Simulation summary

Formula  Space group  Functional  Remark  Heat of formation [eV per atom]
Ti3SSe3Te2  P3m1  r2SCAN meta-GGA  doubtful: it includes the strain energy of another functional's geometry  -1.18
Ca6Au5P  Cmmm  r2SCAN meta-GGA  -  -0.89
PuOF₂  C2/c  r2SCAN meta-GGA  -  -3.69
ZrPd₂Sn  P6₃/mmc  r²SCAN+rVV10  -  -0.75